Simulation summary

Calculations on BaLaAu4 [I-4m2, No. 119] with r²SCAN yield an energy above hull of 82 meV/atom, a cohesive energy of 4.05 eV/atom, a states at Fermi level of 0.54 per eV per atom, an unenhanced Sommerfeld coefficient of 7.68 mJ/(mol K²), a density of 10.92 g/cm³ and a formation energy with spin-orbit coupling of -0.775 eV/atom.
Calculations on Cu14AuAs [Amm2, No. 38] with r²SCAN yield an energy above hull of 58 meV/atom, a cohesive energy of 3.75 eV/atom, a states at Fermi level of 0.32 per eV per atom, an unenhanced Sommerfeld coefficient of 12.2 mJ/(mol K²), a density of 9.84 g/cm³ and a formation energy with spin-orbit coupling of 0.044 eV/atom.
Calculations on an Ir4Rh5Ni(1 1 0) slab [P4/mmm, No. 123] (3.8 Å slab) with PBEsol+DMFT yield an electronic heat capacity coefficient γ of 71.62 mJ/(mol K²).
With PBEsol+DMFT, we obtain for LaNiSn2 [Cmcm, No. 63] (biaxially strained by -0.8% in the (001) plane) an electronic heat capacity coefficient γ of 5.112 mJ/(mol K²).
With r²SCAN, we obtain for Sr3Au4Ga2 [C2/m, No. 12] an energy above hull of 5 meV/atom, a cohesive energy of 3.49 eV/atom, a states at Fermi level of 0.53 per eV per atom, an unenhanced Sommerfeld coefficient of 11.25 mJ/(mol K²), a density of 8.91 g/cm³ and a formation energy with spin-orbit coupling of -0.752 eV/atom.
With r²SCAN, we obtain for Hf4NiCu [P4/mmm, No. 123] an energy above hull of 26 meV/atom, a cohesive energy of 5.88 eV/atom, a states at Fermi level of 0.62 per eV per atom, an unenhanced Sommerfeld coefficient of 8.82 mJ/(mol K²), a density of 12.76 g/cm³ and a cohesive energy with spin-orbit coupling of 5.64 eV/atom.
Calculations on Nb3PtC [Cmcm, No. 63] with r²SCAN yield an energy above hull of 49 meV/atom, a cohesive energy of 7.11 eV/atom, a states at Fermi level of 0.72 per eV per atom, an unenhanced Sommerfeld coefficient of 8.45 mJ/(mol K²), a density of 10.61 g/cm³ and a formation energy with spin-orbit coupling of -0.592 eV/atom.
With r²SCAN, we obtain for TiPd6Cu2 [C2/m] an energy above hull of 38 meV/atom, a cohesive energy of 4.45 eV/atom, a states at Fermi level of 0.37 per eV per atom, an unenhanced Sommerfeld coefficient of 7.83 mJ/(mol K²) and a density of 10.57 g/cm³.
Calculations on CrV3Se8 [R-3m, No. 166] with r2SCAN+rVV10 yield an energy above hull of 35 meV/atom, a cohesive energy of 4.13 eV/atom, a states at Fermi level of 0.56 per eV per atom, an unenhanced Sommerfeld coefficient of 15.8 mJ/(mol K²) and a density of 5.55 g/cm³.
With r²SCAN, we obtain for Rb2PaU3O12 [R-3m] an energy above hull of 55 meV/atom, a cohesive energy of 6.49 eV/atom, a states at Fermi level of 0.59 per eV per atom, an unenhanced Sommerfeld coefficient of 24.8 mJ/(mol K²), a density of 6.18 g/cm³ and a formation energy with spin-orbit coupling of -3.300 eV/atom.
With r²SCAN, we obtain for Bi2PdIrO8 [P2/m] an energy above hull of 118 meV/atom, a cohesive energy of 4.03 eV/atom, a states at Fermi level of 0.25 per eV per atom, an unenhanced Sommerfeld coefficient of 7.0 mJ/(mol K²), a density of 8.90 g/cm³ and a formation energy with spin-orbit coupling of -0.750 eV/atom.
With GGA-PBEsol, we obtain for Ag2InBSe4 [I-4, No. 82] a lowest optical phonon at the zone centre (negative if imaginary) of 18.07 cm⁻¹, a mean linear thermal expansion coefficient at 300 K of 5.241 10⁻⁶/K, a mean Grüneisen parameter at 300 K of 0.625, a heat capacity at constant pressure at 300 K of 183.12 J/(mol K) and an entropy at 298.15 K of 304.48 J/(mol K).